Computed values

We ran r2SCAN+rVV10 on YAuO2 (yttrium gold oxide) in R-3m and found that its total spin moment per formula unit is 0.00 μB.

When KLuTe2 (potassium lutetium telluride) in R-3m is calculated with HSE06, the total spin moment per formula unit is 0.00 μB.

We ran r2SCAN+U on Tl2MnOsO6 (thallium manganese osmium oxide) in Fm-3m and found that its total spin moment per formula unit is 0.00 μB.

We ran r2SCAN on Ti4Zn2O (titanium zinc oxide) in Fd-3m and found that its total spin moment per formula unit is 0.00 μB.

When GeBrF3 in Cmc21 is calculated with HSE06+D3, the total spin moment per formula unit is 0.00 μB.

We ran r2SCAN on CaZr4O4 (calcium zirconium oxide) in P2/m (remark: the magnetic order is undecided) and found that its total spin moment per formula unit is 1.00 μB.

When Sr3Y8MnF32 (strontium yttrium manganese fluoride) in Pm is calculated with r2SCAN0 (remark: the magnetic order is undecided), the total spin moment per formula unit is 5.00 μB.

When Hg2Zn2Ti9N8 (mercury zinc titanium nitride) in P-3m1 is calculated with r2SCAN, the total spin moment per formula unit is 0.00 μB.

When Fe2Al intermetallic in I4/mcm is calculated with r2SCAN (remark: another spin order may be lower), the total spin moment per formula unit is 4.93 μB.

We ran r2SCAN on BaMn3As3 (barium manganese arsenide) in P63/m (remark: doubtful: it relaxed to a cell whose proportions differ from the given one's by over 8%; other calculations of this phase find no net moment) and found that its total spin moment per formula unit is 11.80 μB.

When TiCl2 (titanium chloride) in R-3m is calculated with HSE06+D3, the total spin moment per formula unit is 0.00 μB.

We ran r2SCAN+rVV10 on NiGaSbS4 in P3m1 (remark: the magnetic order is undecided) and found that its total spin moment per formula unit is 0.00 μB.

We ran r2SCAN on Fe2MnPd intermetallic in Cmmm (remark: not the ground state) and found that its total spin moment per formula unit is 10.14 μB.

When KCu2SnF8 (potassium copper tin fluoride) in P-1 is calculated with r2SCAN+U, the total spin moment per formula unit is 1.00 μB.

When KY(CO3)F2 in R3m is calculated with r2SCAN, the total spin moment per formula unit is 0.00 μB.

When Mo3Ge2Sn in P3m1 is calculated with r2SCAN (remark: another spin order may be lower), the total spin moment per formula unit is 2.13 μB.